Calculations on CsCdAs in P4/nmm with PET-MAD-S 1.6 (machine-learned potential) yield a minimum optical phonon frequency ω$_{min}$ at the Γ point (imaginary modes negative) of 54.13 1/cm.